Calculated properties

We ran r²SCAN on TaInBiO6 (P4_2nm) and found that its CIE 1976 lightness is 53, its CIELAB red-green coordinate a* is -6, its CIE 1976 b* coordinate is 17 and its C* is 18.
When C8H18N4O3 (C2/c) is calculated with HSE, the calculated Eg (direct) is 6.43 eV and the calculated energy gap including spin-orbit interaction is 6.26 eV.
When PtZnF6 (R-3) is calculated with r²SCAN, the mean Zn Bader volume is 8.4 Å3, the mean Pt Bader volume is 12.1 Å3 and the mean F Bader volume is 13.0 Å3.
We ran HSE06+D3(BJ) on PF3 (Ama2) (at 0.5 GPa) and found that its calculated min. direct gap is 7.437 eV.
When electrons in C8H6CdCl2N4 (Cmcm) is calculated with r2SCAN with spin–orbit coupling, the thermoelectric power (TEP) at room temperature with doping of 1e+18 per cubic centimetre is -697 uV/K, the thermoelectric power (TEP) at room temperature with doping of 1e+19 per cubic centimetre is -498 uV/K, the thermoelectric power (TEP) at room temperature with doping of 1e+20 per cubic centimetre is -300 uV/K and the thermoelectric power (TEP) at room temperature with doping of 1e+21 per cubic centimetre is -100 uV/K.
When the Al6NiTi (010) surface (C2/m) (9.8 Å film) is calculated with GGA-PBEsol, the mean nearest-neighbor separation is 2.587 angstrom, the extent of the slab's atomic coordinates along the surface normal is 8.444 angstrom and the separation of the closest pair of atoms is 2.366 angstrom.
When ordered Ta0.5Nb0.5C (R3m) is calculated with r²SCAN, the magnitude of CQ(Nb) is 37.1 MHz and the highest NQR transition frequency for Nb is 6.18 MHz.
We ran MACE-MPA-0+D3(BJ) (machine-learned potential) on ordered In0.75Ga0.25Se0.75S0.25 (Cm) (+2% biaxial strain in the (100) plane) and found that its total energy per atom referenced to zero strain is 6.526 meV per atom and its mean biaxial stress (tension positive) is 1.776 GPa.